First-principles data

| Crystal | Space group | Case | Theory | Result |
|---|---|---|---|---|
| iron ruthenium oxide (FeRuO₄) | P2₁/c, #14 | (10-1) facet, terminated by 2 O over FeRu | DFT (r2SCAN) | outer atoms move out from slab middle (O) 0.08 Å |
| lanthanum diphosphide (LaP₂) | Cc, #9 | (010) facet, terminated by La₂P over 2 P | DFT (r2SCAN) | outer atoms move out from slab middle (P) 0.03 Å |
| CaB3O3(OH)5·H2O | P-1 | (212) surface, ending in H over OH (out of BO3H3), CaOH2 (out of CaBO3H2), half a plane of O, H, half a plane of O, BO2 (out of CaBO3H2), BO, BO3H3, 2 H, BO2H2 (out of BO3H3), BO, CaBO3H2, 2 O and H | r²SCAN+rVV10 | outer atoms move out from slab middle (H) 0.07 Å |
| ruthenium aluminum boride (Ru₄Al₃B₂) | P4/mmm, #123 | (210) facet, terminated by a half layer of Al over Ru | DFT (r2SCAN) | outer atoms move out from slab middle (Al) -0.04 Å |
| (100)-oriented α-Zr₅Si₄ surface | - | terminated by Si over a half layer of Zr and Zr₂Si | DFT (r2SCAN) | outer atoms move out from slab middle (Si) -0.03 Å |
| cesium chromium chloride (Cs₃Cr₂Cl₉) | P6₃/mmc, #194 | (10-10) facet, terminated by a half layer of Cs over Cl | r²SCAN+U+rVV10 | outer atoms move out from slab middle (Cs) -0.08 Å |
| (10-10)-oriented B35 iron monogermanide surface | - | terminated by a half layer of FeGe over Ge | DFT (r2SCAN) | outer atoms move out from slab middle (Fe) -0.16 Å; outer atoms move out from slab middle (Ge) 0.01 Å |
| (110)-oriented fluorite-type gold dialuminide surface | - | terminated by AuAl₂ over AuAl₂ | DFT (r2SCAN) | outer atoms move out from slab middle (Au) -0.07 Å; outer atoms move out from slab middle (Al) -0.05 Å |
| nickel palladium silicide (NiPdSi₂) | Pmc2₁, #26 | (110) facet, terminated by Si over Si and NiPd | DFT (r2SCAN) | outer atoms move out from slab middle (Si) -0.24 Å |
| lanthanum oxycyanamide (La₂O₂(CN₂)) | P-3m1, #164 | (0001) facet, terminated by O over La | DFT (r2SCAN) | outer atoms move out from slab middle (O) -0.03 Å |
| (101)-oriented ScAsS₃ surface | Pnma, #62 | terminated by As over S and S | r²SCAN+rVV10 | outer atoms move out from slab middle (As) -0.24 Å |
| (10-10)-oriented hexagonal Laves phase ScRu₂ surface | - | terminated by Sc₂Ru over 2 Ru | DFT (r2SCAN) | outer atoms move out from slab middle (Sc) -0.07 Å; outer atoms move out from slab middle (Ru) 0.00 Å |
| Te | C2/m | (001) surface, ending in half a plane of Te over Te and Te | r²SCAN+rVV10 | outer atoms move out from slab middle (Te) -0.37 Å |
| Ca2MgO3 | P-3m1 | (10-12) surface, ending in Ca2MgO3 over Ca2MgO3 | DFT (r2SCAN) | outer atoms move out from slab middle (Ca) 0.06 Å; outer atoms move out from slab middle (Mg) -0.23 Å |
| zinc tin diphosphide (ZnSnP₂) | P-4m2, #115 | (100) facet, terminated by a half layer of SnP over ZnP | DFT (r2SCAN) | outer atoms move out from slab middle (Sn) -0.26 Å; outer atoms move out from slab middle (P) -0.62 Å |
| (100)-oriented ordered W₀.₅Mo₀.₅O₂ surface | P-1, #2 | terminated by a half layer of Mo over O | DFT (r2SCAN) | outer atoms move out from slab middle (Mo) -0.39 Å |